formula  symmetry  method  result
ScTiP  No. 62  r²SCAN  cell volume V (Z = 4) 199.9 Å³
BaCu2O2  No. 141  PET-OMat-S (machine-learned potential)  cell volume V (Z = 4) 340.5 Å³; volume per atom 17.02 Å³
Cd3HgS3Te  No. 25  GGA-PBEsol  cell volume V 215.8 Å³; number of formula units Z 1
In2MnNiO6  No. 14  r2SCAN+rVV10  cell volume V (20 atoms) 204.8 Å³; volume per atom 10.24 Å³
ZnGa2GeN4  No. 31  r²SCAN  cell volume V (16 atoms) 182.6 Å³; volume per atom 11.41 Å³
RhAuCu4  No. 47  GGA-PBEsol  cell volume V (Z = 1) 76.39 Å³
AlB2-type manganese diboride  No. 191  r²SCAN  cell volume V (Z = 1) 23.61 Å³
RhPdAs  No. 129  r2SCAN+rVV10  cell volume V (Z = 2) 92.10 Å³; volume per atom 15.35 Å³
BeSi3B21As3  No. 8  r2SCAN+rVV10  cell volume V 559.4 Å³; number of atoms in the cell 56
LuAuSnS3  No. 63  PET-OMat-S (machine-learned potential)  cell volume V 581.6 Å³; number of atoms in the cell 24
MoAl5  No. 182  EAM (force field)  cell volume V 204.5 Å³; number of atoms in the cell 12; volume per atom 17.04 Å³
CrTa4NbC6  No. 10  GGA-PBEsol  cell volume V (Z = 1) 127.4 Å³
Sc2O2S  P63/mmc  r²SCAN  cell volume V (Z = 2) 135.2 Å³
CdBe3Se4  No. 121  r2SCAN+rVV10  cell volume V (16 atoms) 312.8 Å³
ScVO4 (scandium vanadate)  No. 63  r²SCAN  cell volume V 312.3 Å³; number of formula units Z 4
Rb2V4O9  No. 84  r2SCAN+U  cell volume V 476.7 Å³; number of atoms in the cell 30
ordered W0.25Mo0.75Se2  No. 187  PBE+D3(BJ)  cell volume V (12 atoms) 237.2 Å³
Ba3La2MoO9  No. 164  r²SCAN  cell volume V (15 atoms) 258.9 Å³
IrB (iridium monoboride)  No. 63  r²SCAN  cell volume V 92.00 Å³; number of formula units Z 4
CuAgSiSe3  No. 1  PET-OMat-S (machine-learned potential)  cell volume V 139.8 Å³; number of atoms in the cell 6; volume per atom 23.30 Å³
BaAu4Al8Ge  P4mm  r²SCAN  cell volume V (14 atoms) 273.7 Å³
TaVN2  No. 187  r²SCAN  cell volume V 38.88 Å³; number of formula units Z 1; volume per atom 9.720 Å³
SnGe3  No. 160  GFN1-xTB (tight binding)  cell volume V (hexagonal axes) 630.1 Å³; number of formula units Z 6
Hf9Pb2C8  R-3m  r2SCAN+rVV10  cell volume V (hexagonal axes) 836.2 Å³; number of atoms in the cell 57; volume per atom 14.67 Å³
RbTaO2Cl2  No. 123  r2SCAN+rVV10  cell volume V 127.0 Å³; number of atoms in the cell 6; volume per atom 21.17 Å³
TiCr5  No. 12  HSE  cell volume V (12 atoms) 141.9 Å³
4H-SnS2  P63mc  PBE+D3(BJ)  cell volume V 135.2 Å³; number of formula units Z 2
RhNiPt3  No. 8  GGA-PBEsol  cell volume V 138.7 Å³; number of atoms in the cell 10
Pt2P3N  No. 4  MACE-MPA-0 (machine-learned potential)  cell volume V 174.1 Å³; number of formula units Z 2
HgO  P3221  LDA  cell volume V 92.30 Å³; number of formula units Z 3; volume per atom 15.38 Å³
ordered In0.5Al0.5O  No. 166  r2SCAN+rVV10  cell volume V (hexagonal axes, 12 atoms) 139.4 Å³
RbK2F3  No. 71  LDA  cell volume V (Z = 2) 226.6 Å³